Simulation summary

At the DFT (PBEsol) level, HgCd$_{4}$Te$_{5}$ in Imm2 shows a unit-cell volume of 684.5 Å³, a number of atoms in the cell of 20 and a volume per atom of 34.23 Å³.
According to r²SCAN+rVV10, Hg$_{2}$Ag in I4/mmm has a unit-cell volume (6 atoms) of 124.2 Å³.
According to BLYP, Ga$_{2}$BiScO$_{6}$ in R3 has a unit-cell volume (hexagonal axes, 30 atoms) of 376.6 Å³.
At the optB88-vdW level, Pr$_{2}$Te$_{4}$O$_{11}$ in C2/c shows a unit-cell volume of 1066 Å³, a number of atoms in the cell of 68 and a volume per atom of 15.67 Å³.
According to r²SCAN+rVV10, La$_{3}$SbN$_{2}$ in P2$_{1}$/m has a unit-cell volume of 288.1 Å³ and a number of formula units Z of 2.
According to DFT (PBE), TaTiO$_{4}$ in P2$_{1}$/c has a unit-cell volume (12 atoms) of 137.8 Å³.
At the rVV10 level, PtHfTe$_{4}$ in P2/m shows a unit-cell volume of 178.4 Å³ and a number of atoms in the cell of 6.
At the BEEF-vdW level, C$_{2}$H$_{12}$B$_{2}$N$_{2}$ in P2$_{1}$/c shows a unit-cell volume of 296.3 Å³, a number of formula units Z of 2 and a volume per atom of 8.230 Å³.
At the r²SCAN+rVV10 level, Bi$_{2}$S$_{5}$ in P2$_{1}$ shows a unit-cell volume (56 atoms) of 1501 Å³.
According to hybrid DFT (HSE06), Ga$_{4}$CuAs$_{3}$S$_{2}$ in I$\bar{4}$m2 has a unit-cell volume of 426.4 Å³ and a number of formula units Z of 2.
According to DFT (PBEsol), PtSeO$_{4}$ in I$\bar{4}$ has a unit-cell volume (Z = 2) of 161.3 Å³.
According to PET-MAD-S 1.6 (machine-learned potential), TiMo2NbSi4 in Pmm2 has a unit-cell volume of 119.3 Å³ and a number of atoms in the cell of 8.
At the DFT-LDA level, Ni$_{2}$CdSi$_{2}$ in I4/mmm shows a unit-cell volume of 138.0 Å³, a number of formula units Z of 2 and a volume per atom of 13.80 Å³.
At the PET-OMat-S (machine-learned potential) level, AgTi$_{3}$ in Pm$\bar{3}$m shows a unit-cell volume (Z = 1) of 68.65 Å³.
At the DFT (PBEsol) level, LuPo in Fm$\bar{3}$m shows a unit-cell volume of 232.2 Å³ and a number of formula units Z of 4.
According to r²SCAN+rVV10, InCd$_{2}$CuSe$_{4}$ in I$\bar{4}$ has a unit-cell volume (Z = 2) of 419.5 Å³.
At the DFT-LDA level, Heusler MnCo2Si in Fm-3m shows a unit-cell volume of 167.5 Å³ and a number of atoms in the cell of 16.
According to DFT (PBEsol), Cu$_{2}$S in Pn$\bar{3}$m has a unit-cell volume (Z = 2) of 115.7 Å³.
According to hybrid DFT (HSE06), U$_{2}$GdO$_{5}$F in Imm2 has a unit-cell volume of 245.9 Å³, a number of formula units Z of 2 and a volume per atom of 13.66 Å³.
According to CHGNet 0.3.0 (machine-learned potential), alpha-AgGaO2 in R-3m has a unit-cell volume (hexagonal axes, Z = 3) of 150.7 Å³.
According to DFT (r2SCAN), Cs$_{2}$SeI$_{4}$ in I4/mmm has a unit-cell volume of 739.8 Å³, a number of atoms in the cell of 14 and a volume per atom of 52.84 Å³.
According to rVV10, Ti$_{2}$STe$_{3}$ in Pm has a unit-cell volume of 157.8 Å³, a number of formula units Z of 1 and a volume per atom of 26.30 Å³.
At the DFT (r2SCAN) level, NbRuO$_{4}$ in Cmmm shows a unit-cell volume of 134.2 Å³ and a number of atoms in the cell of 12.
At the DFT (r2SCAN) level, Ba3Nb2Mo2O13 in I4/mmm shows a unit-cell volume of 558.0 Å³ and a number of atoms in the cell of 40.
At the PET-MAD (a learned potential that was trained on r²SCAN), at its own relaxed structure and not DFT's level, Be$_{2}$SiO$_{4}$ in R$\bar{3}$ shows a unit-cell volume (hexagonal axes) of 1109 Å³ and a number of formula units Z of 18.
At the DFT-LDA level, Na$_{2}$ClBr in P4/mmm shows a unit-cell volume (4 atoms) of 85.71 Å³.
At the DFT (PBE) level, AlAgK$_{2}$Cl$_{6}$ in Fm$\bar{3}$m shows a unit-cell volume (40 atoms) of 1045 Å³.
According to optB88-vdW, Cd2ZnSeTe2 in I-4m2 has a unit-cell volume of 386.5 Å³, a number of formula units Z of 2 and a volume per atom of 32.21 Å³.
According to r²SCAN+rVV10, Co$_{2}$KSe$_{2}$Br$_{2}$ in Immm has a unit-cell volume (Z = 2) of 307.6 Å³.
According to HISS, ScGa2Al3 in P-4m2 has a unit-cell volume of 108.2 Å³ and a number of formula units Z of 1.
According to DFT (PBE), rocksalt TiN in Fm$\bar{3}$m has a unit-cell volume of 76.64 Å³ and a number of formula units Z of 4.
At the DFT (r2SCAN) level, InLi$_{2}$ in Cmcm shows a unit-cell volume (12 atoms) of 223.1 Å³.